RbAgRuBr6 (C2) by r²SCAN+rVV10 => Weiss temperature -19 K